First-principles data

## rhombohedral Y3C2 (R-3m), spin-orbit: if heavy
phonons alone in r2SCAN, at 300 K results
phonon contribution to the electrical resistivity at 300 K: 30.78 μΩ-cm
r2SCAN electron mean free path at 300 K, including any spin-orbit correction: 14.3 nm

## orthorhombic La3RhO (Pnma), spin-orbit: if heavy
phonons alone in r2SCAN, at 300 K results
phonon contribution to the electrical resistivity at 300 K: 335.39 μΩ-cm
electron λ_mfp(300 K): 1.2 nm

## Sc2AsTe (P63/mmc), spin-orbit: if heavy
the Boltzmann equation for a metal (on r2SCAN's electron-phonon coupling, with PBEsol's spin-orbit correction) results
phonon contribution to the electrical resistivity at 300 K: 26.23 μΩ-cm
ρph(300 K) along the best-conducting direction (r2SCAN, SOC-corrected where applicable): 18.42 μΩ-cm
resistivity along the most resistive direction divided by that along the least resistive (r²SCAN, any spin-orbit correction included): 9.41
r2SCAN electron mean free path at 300 K, including any spin-orbit correction: 7.6 nm
Drude momentum relaxation time of electrons at 300 K in r2SCAN, with any spin-orbit coupling correction included: 17.4 fs
electrical resistivity of a square nanowire 8 nm wide at 300 K (r2SCAN, with any SOC correction): 29.7 μΩ-cm